First-principles data

Crystal & Space group & Case & Functional & Remark & Result \\
\hline
Ba-Pd-Sn compound Ba$_{2}$Pd$_{5}$Sn$_{3}$ & Ibam, no. 72 & - & DFT-r2SCAN & - & n(Sn 5p) per atom summed over filled states 2.9; centroid of the occupied Sn 5p PDOS (E$_{F}$ = 0) -2.79 eV \\
C$_{11}$H$_{16}$N$_{2}$O$_{4}$S & P2$_{1}$, no. 4 & - & DFT-r2SCAN & - & r2SCAN gap without SOC 2.76 eV \\
CuSb & P63/mmc & - & the Boltzmann equation for a metal (r2SCAN, scaled by Ziman's formula, with PBEsol's spin-orbit correction) & - & r2SCAN Ziman electron-phonon resistivity at 77 K, SOC-corrected where applicable 3.00 uOhm cm \\
ZnBeSi2N4 & I-4 & Li on Be's site & r2SCAN with HSE06 band edges & further charges may be stable & acceptor level (−1/0) above E$_{v}$ 0.94 eV; acceptor level (−1/0) below E$_{c}$ 3.84 eV \\
zirconium iron germanide Zr$_{2}$Fe$_{3}$Ge & P6$_{3}$/mmc, no. 194 & - & PBEsol+DMFT at 600 K with a fixed double counting, paramagnetic & - & calculated paramagnetic-phase band gap from dynamical mean-field theory 0.0 eV; effective mass enhancement from dynamical mean-field theory 2.78; electronic specific heat coefficient γ per formula unit from dynamical mean-field theory 109.6 mJ/(mol K²); largest DMFT instantaneous on-site magnetic moment (z component) 2.08 Bohr magnetons; maximum persistent local magnetic moment along one axis in the paramagnetic state (DMFT) 1.15 Bohr magnetons \\
V11Ga & Immm & - & DFT-r2SCAN & metallic, and in good metals electrons carry most of the heat & K/G 3.30; longitudinal wave velocity 5.63 km s⁻¹; transverse speed of sound 2.61 km s⁻¹; mean sound velocity v$_{m}$ 2.94 km s⁻¹; Debye temperature θ$_{D}$ 367 K; minimum lattice contribution to the thermal conductivity 1.1 W/m-K \\
Ni3(BO3)2 & Pnnm & - & r2SCAN+U & - & magnetization M 0.00 μB/atom \\
Ir$_{x}$Pt$_{1-x}$Ge (x = 0.75) & Pnma, no. 62 & randomly substituted solid solution & DFT-r2SCAN & - & mixing energy per atom (ΔE$_{mix}$) -33.2 meV per atom; ΔH$_{mix}$/[x(1 − x)] -0.354 eV per shared site; calculated density 13.98 g/cm3; departure of the cell volume from Vegard's law (positive if larger) -0.4 % \\
YFeW2O8 & P-1 & - & DFT-HSE06 & - & maximum absolute site-projected moment within Fe spheres 3.35 Bohr magnetons; maximum absolute site-projected moment within W spheres 0.37 Bohr magnetons \\
zinc blende manganese telluride (100) surface & - & - & r2SCAN+rVV10 & may be polar & E$_{surf}$ 1.52 J m-2 \\
lutetium zirconium oxide Lu$_{4}$Zr$_{3}$O$_{12}$ & P1, no. 1 & oxygen vacancy (VO), site 1a at 0.57 0.12 0.46, in the growth that favours it most & r2SCAN with HSE06 band edges & further charges may be stable & defect formation energy at mid-gap -0.97 eV \\
copper tungsten fluoride CuWF$_{8}$ & P$\bar{1}$, no. 2 & - & r2SCAN+rVV10 & - & calculated density 5.12 g/cm3; formation energy with respect to competing phases 14 meV per atom; E$_{coh}$ 4.54 eV per atom \\
neodymium palladium antimonide NdPdSb$_{2}$ & P4/nmm, no. 129 & - & DFT-r2SCAN & 4f moments left out & magnetization M 0.00 μB/atom \\
Au-Cd compound AuCd$_{3}$ & P6$_{3}$cm, no. 185 & - & DFT-r2SCAN & - & CIELAB lightness 90; a* (CIELAB colour) -1; b* value -3; metric chroma C*$_{ab}$ 3 \\
MoVSe2Te2 & P3m1 & Cr substituting for V, 1 in 4 & DFT-HSE06 & - & total spin magnetic moment of the cell 2.999 Bohr magnetons; largest local magnetic moment (spin contribution) 2.954 Bohr magnetons \\
manganese aluminum & P4/mmm, no. 123 & at 5 GPa & HISS & doubtful; without LO-TO splitting & highest phonon wavenumber at q = 0 (without LO–TO splitting) 305 cm-1 \\
niobium manganese boride Nb$_{3}$Mn$_{4}$B$_{7}$ & Cmcm, no. 63 & - & DFT-r2SCAN & - & n(Nb 4d) per atom summed over filled states 4.1; centroid of the occupied Nb 4d PDOS (E$_{F}$ = 0) -3.51 eV; n(Mn 3d) per atom summed over filled states 5.8; centroid of the occupied Mn 3d PDOS (E$_{F}$ = 0) -2.50 eV; n(B 2p) per atom summed over filled states 2.6; centroid of the occupied B 2p PDOS (E$_{F}$ = 0) -4.87 eV \\
Ti-V-In compound Ti$_{3}$VIn$_{2}$ & P$\bar{3}$m1, no. 164 & - & DFT-r2SCAN & - & MFA critical temperature T$_{c}$ 983 K; θ$_{CW}$ 983 K \\
strontium chromium oxide Sr$_{3}$Cr$_{2}$O$_{8}$ & P$\bar{1}$, no. 2 & - & r2SCAN+U & - & average Bader charge of Sr 1.66 e; average Bader charge of Cr 2.08 e; average Bader charge of O -1.14 e \\
MgAg$_{2}$SnTeSe$_{3}$ & Cm, no. 8 & - & DFT (LDA) & doubtful: it includes the strain energy of another functional's geometry & mixing energy relative to MgAg$_{2}$SnTe$_{4}$ and MgAg$_{2}$SnSe$_{4}$ in the I$\bar{4}$2m structure 4.858 meV per atom \\
Ca-Y-Bi compound CaY$_{2}$Bi$_{2}$ & P4/mbm, no. 127 & - & r2SCAN+rVV10 & - & principal component of the electric field gradient at the bismuth site -0.47 ×10²¹ V/m²; η$_{Q}$(Bi) 0.17; size of the Bi NMR quadrupolar coupling C$_{Q}$ 4.75 MHz; highest ν$_{NQR}$(Bi) 0.790 MHz \\
Ti-Nb-Co compound TiNbCo$_{2}$ & P4/mmm, no. 123 & - & r2SCAN+SOC & - & orbital moment of Ti for c-axis magnetisation -0.007 Bohr magnetons; orbital moment of Nb for c-axis magnetisation -0.010 Bohr magnetons; orbital moment of Co for c-axis magnetisation 0.049 Bohr magnetons; orbital contribution to the Nb magnetic moment with spins oriented along the a axis -0.012 Bohr magnetons; orbital contribution to the Co magnetic moment with spins oriented along the a axis 0.050 Bohr magnetons \\
neptunium gold silicide NpAu$_{2}$Si$_{2}$ & I4/mmm, no. 139 & (101)-oriented surface, top layer Np, then Au and, on the other side, top layer Au, then Si & DFT-r2SCAN & - & mean E$_{surf}$ 1.24 J m-2; average of the principal surface stresses (mean of both faces, tension positive) 1.1 N/m \\
Zn$_{4}$O(AsO$_{4}$)$_{2}$ & P2$_{1}$/c, no. 14 & zinc vacancy (VZn), site 4e at 0.29 0.74 0.96 & r2SCAN with HSE06 band edges & - & spectral width of the emission at T = 300 K (e⁻ capture, initial q = -1) 0.51 eV \\
scandium manganese germanide Sc$_{2}$MnGe$_{2}$ & P4/mbm, no. 127 & - & DFT-r2SCAN & - & magnetization M 0.00 μB/atom \\
potassium mercury palladium bromide K$_{2}$HgPdBr$_{6}$ & P2$_{1}$/c, no. 14 & - & r2SCAN+rVV10 & - & E$_{hull}$ 18 meV per atom; E$_{coh}$ 2.66 eV per atom; calculated density 4.64 g/cm3; heat of formation with spin-orbit effects included -1.068 eV per atom \\
Sr-Pt-In compound Sr$_{3}$PtIn & C2/m, no. 12 & - & DFT-r2SCAN & - & CIELAB lightness 78; a* (CIELAB colour) -1; b* value 5; metric chroma C*$_{ab}$ 5 \\
RbTl2CrBr6 & R-3 & - & DFT-HSE06 & - & maximum absolute site-projected moment within Cr spheres 2.92 Bohr magnetons \\
C$_{10}$H$_{12}$CdN$_{4}$O$_{4}$ & P$\bar{1}$, no. 2 & - & r2SCAN+rVV10 & - & n(Cd 4d) per atom summed over filled states 10; cadmium 4d band centre (filled states only, valence band top at zero) -6.16 eV; n(C 2p) per atom summed over filled states 2.7; carbon 2p band centre (filled states only, valence band top at zero) -4.86 eV; n(O 2p) per atom summed over filled states 4.8; oxygen 2p band centre (filled states only, valence band top at zero) -2.96 eV \\
hafnium triiodide & P6$_{3}$/mcm, no. 193 & - & r2SCAN+rVV10 & - & n(Hf 5d) per atom summed over filled states 2.9; n(I 5p) per atom summed over filled states 5.2; centroid of the occupied I 5p PDOS (E$_{F}$ = 0) -4.45 eV \\
Co-Fe compound CoFe & - & (110) slab, about 8 Å thick, with Ru for the outermost Fe & DFT-PBEsol & - & near-Fermi-level density of states (DOS, window half-width ≈ 0.2 eV) 0.980 states/eV per atom; spin polarization around the Fermi energy -32.27 %; largest local magnetic moment (spin contribution) 2.774 Bohr magnetons \\
calcium lanthanum palladium arsenide CaLaPd$_{2}$As$_{2}$ & P$\bar{3}$m1, no. 164 & - & DFT-r2SCAN & - & cell volume per atom 21.9 Å3/atom \\